1. ordered Hf1.5Ti0.5CN in Cmmm, orthorhombic: DFT (PBEsol) (remark: without LO-TO splitting) highest phonon wavenumber at q = 0 (without LO–TO splitting) 722 cm^-1
2. AgGaMg2Se4 in I-42m, tetragonal: r2SCAN and r2SCAN+rVV10 electronic dielectric constant 5.54, lattice contribution to the permittivity ε_latt 2.40, index of refraction 2.35, linear birefringence 0.061, reflectance R (hν < Eg) 0.163, αe 29.0 Å³ per formula unit